Computed values

Crystal; Space group; System; Theory; Remark; Result
quartz (SiO2); P3221; vacant oxygen site adjacent to the hydrogen interstitial (Va(O)–H(i)); r2SCAN meta-GGA; -; "pair binding energy ((Va(O)-H(i))⁺ from Va(O)⁰ + H(i)⁺, isolated defects minus complex) 0.95 eV; pair binding energy ((Va(O)-H(i))⁻ from Va(O)⁰ + H(i)⁻, isolated defects minus complex) 0.71 eV"
monoclinic HfO2; P21/c; substitutional carbon impurity at the oxygen site adjacent to a substitutional nitrogen impurity at the oxygen site (C(O)–N(O)); PBE0; "the host may rearrange around C_O–N_O(+5); the host may rearrange around C_O(+6); C_O(+6) may not be converged; a level of C_O–N_O may be missing"; pair binding energy ((C(O)-N(O))⁵⁺ from C(O)⁶⁺ + N(O)⁻, isolated defects minus complex) 3.23 eV
HfZrO4; Pc; vacancy of O next to a vacancy of Zr, an ordered alloy; HSE06 hybrid DFT; "the host may rearrange around v_O–v_Zr(+1); the host may rearrange around v_Zr(-1); v_Zr can rearrange into a lower defect"; pair binding energy ((Va(O)-Va(Zr))⁺ from Va(O)²⁺ + Va(Zr)⁻, isolated defects minus complex) 1.67 eV